r2SCAN meta-GGA gives a (010) slab of orthorhombic TiNb₂C₃ (Immm, No. 71) (remark: on (010), next to C and Ti) a barrier to splitting adsorbed H2 in r2SCAN of 0.72 eV, a barrier to splitting gaseous H2 in r2SCAN of 0.57 eV, an energy of H2's fragments side by side in r2SCAN of 0.52 eV and a transition-state energy for splitting H2 in r2SCAN of 0.57 eV.

r2SCAN meta-GGA predicts that a (010) slab of monoclinic Ag₂HgGeSe₃S (Cm, No. 8) (remark: on (010), next to Hg and Se) has a barrier to splitting adsorbed H2 in r2SCAN of 0.98 eV, a barrier to splitting gaseous H2 in r2SCAN of 0.925 eV and a transition-state energy for splitting H2 in r2SCAN of 0.92 eV.